With r²SCAN+U, we obtain for TiTa2O6 (P42/mnm) an absolute value of the nuclear quadrupole coupling constant of tantalum of 219 MHz and a highest zero-field quadrupole resonance frequency of the Ta nuclei of 44.0 MHz.
Calculations on Na2PdIrF8 (P-1, no. 2) with DFT-HSE06 yield a maximum absolute site-projected moment within Ir spheres of 0.53 Bohr magnetons.
With r²SCAN+U+rVV10 shifted to the HSE06 gap, we obtain for KMgMoCl6 (P-31c, no. 163) a long-wavelength refractive index of 1.76, a high-frequency relative permittivity of 3.09, a refractive index n (λ = 589 nm) of 1.79, an optical anisotropy Δn in the long-wavelength limit of 0.023, a birefringence at 589 nm of 0.028 and an Abbe no. of 30.
With r²SCAN+rVV10, we obtain for amorphous Si60Ca40 oxide (remark: a learned potential made the glass) a constant-volume specific heat (harmonic approximation, 500 K) of 0.915 J/(g K) and a constant-volume specific heat (harmonic approximation, 600 K) of 0.964 J/(g K).
Calculations on CaGeTe2 (Pm, no. 6) with r²SCAN+rVV10 yield a modulus of rigidity (G) of 19.5 GPa, a Young's modulus of 49.3 GPa, a Poisson's ratio (μ) of 0.27, a ρ_calc of 5.01 g/cc, a bulk modulus under hydrostatic loading of 35.1 GPa and a universal elastic anisotropy index of 1.9.
With DFT-r2SCAN, we obtain for MgNi2As (Cmcm, no. 63) a wavelength of the reflectance dip of 480 nm and a reflectivity at the dip wavelength of 41 %.
With DFT-r2SCAN, we obtain for Sr2MgNi3As4 (P-4m2, no. 115) an average volume of strontium atoms by Bader partitioning of 17.6 Å3, an average volume of magnesium atoms by Bader partitioning of 6.0 Å3, an average volume of nickel atoms by Bader partitioning of 15.0 Å3 and an average volume of arsenic atoms by Bader partitioning of 24.4 Å3.
Calculations on CuIn2GeO6 (P1, no. 1) with r²SCAN+U yield a volume of 11.1 Å³/atom.
With r²SCAN+rVV10, we obtain for PbRhH2F8 (C2/m, no. 12) a magnetic moment of 0.00 μB per atom.
With DFT-HSE06, we obtain for N incorporated on the O sublattice in Ga3AlO6 (R-3, no. 148) (18f (0.0, 0.3, 0.38)) (remark: further charges may be stable) a zero-phonon line for electron capture in charge state 0 of 3.03 eV, a Franck–Condon shift for electron capture at charge 0 of 1.45 eV, an average vibrational quantum for electron capture by a centre of charge 0 of 63 meV, a lower limit on the Huang–Rhys factor for electron capture by a center of charge 0 of 23.1, a classical barrier for nonradiative electron capture in the 0 charge state of 0.43 eV and a photoluminescence peak energy for radiative recombination of a conduction-band electron with the defect in charge state 0 of 1.58 eV.
With DFT-r2SCAN, we obtain for HfZnIn (P-6m2, no. 187) an In 5p electron count per atom (filled states) of 2.8 and an occupied In 5p band center relative to the Fermi level of -3.52 eV.
With r²SCAN+rVV10, we obtain for LiPd(10-10) grown on ZnCN2(110) (remark: this method failed a lab check: work of separation) a work of separation per unit area of 1.03 J/m^2.